Calculated properties

Ag2CdI4 (I-42m) / r²SCAN / unit cell volume (14 atoms): 539.6 Å³ / volume per atom: 38.54 Å³
Ti2TaPd3Ge3 (Amm2) / PET-OMAD-S (machine-learned potential) / unit cell volume (Z = 2): 275.5 Å³
wurtzite GaAs / PET-OMat-S (machine-learned potential) / unit-cell volume: 95.25 Å³ / number of atoms in the cell: 4
Cu5Cr2O10 (P-1) / r²SCAN+U+rVV10 / unit cell volume (17 atoms): 196.7 Å³
AgCN (R3m) / HSE06+D3 / unit-cell volume (hexagonal axes, 9 atoms): 181.5 Å³ / volume per atom: 20.17 Å³
Cu2PbSeS2 (Cc) / PET-OMAD-S (machine-learned potential) / volume of the conventional unit cell: 518.6 Å³ / number of formula units Z: 4 / volume per atom: 21.61 Å³
Cs3KBr4 (Im-3m) / SevenNet-l3i5 (machine-learned potential) / unit-cell volume (16 atoms): 648.3 Å³
Ga2AlAs3 (I-4m2) / GGA-PBE / volume of the unit cell: 286.2 Å³ / number of formula units Z: 2
Ag4Au5Cu6 (R3) / r²SCAN / unit cell volume (hexagonal axes, Z = 3): 745.3 Å³ / volume per atom: 16.56 Å³
RuCu (P4/mmm) / GGA-PBEsol / unit cell volume (2 atoms): 25.06 Å³
Cu2ZnSiS4 (Pmn2_1) / PET-MAD-S 1.6 (machine-learned potential) / unit-cell volume (Z = 2): 287.0 Å³
K3BAs2 (C2/c) / r²SCAN / unit cell volume: 745.4 Å³ / number of atoms in the cell: 24
Ruddlesden-Popper Sr2TiO4 (I4/mmm) / vdW-DF-cx / unit cell volume (14 atoms): 189.8 Å³
Mg2AuAg (P4/mmm) / mBEEF / unit-cell volume: 69.34 Å³ / number of formula units Z: 1
Sc6RuSe2 (P-62m) / GGA-PBEsol / cell volume V (Z = 1): 174.1 Å³ / volume per atom: 19.35 Å³
Fe3Co (Immm) / r²SCAN / unit-cell volume (Z = 2): 91.91 Å³
BN (P-6m2) / r²SCAN+rVV10 / conventional cell volume: 35.11 Å³ / number of atoms in the cell: 4
RbNbS3 (Cmc2_1) / r²SCAN / unit cell volume (20 atoms): 586.6 Å³ / volume per atom: 29.33 Å³
AgVOF4 (P2_1/c) / PBE+U / unit-cell volume: 434.0 Å³ / number of formula units Z: 4 / volume per atom: 15.50 Å³
AuCu2Al3 (P4/mmm) / SevenNet-0 (machine-learned potential) / cell volume (Z = 1): 86.93 Å³ / volume per atom: 14.49 Å³
TaNb3P2N2 (Pm) / r²SCAN / unit cell volume: 108.3 Å³ / number of atoms in the cell: 8
TaW2Ru9 (P-3m1) / PET-OMat-S (machine-learned potential) / volume of the unit cell: 174.1 Å³ / number of formula units Z: 1 / volume per atom: 14.51 Å³
Al2PAs (P-4m2) / PET-OMat-S (machine-learned potential) / unit-cell volume: 88.62 Å³ / number of formula units Z: 1
K3CdB5O10 (P2_1/c) / PBE0 (remark: it relaxed far from the starting structure) / unit cell volume: 1105 Å³ / number of atoms in the cell: 76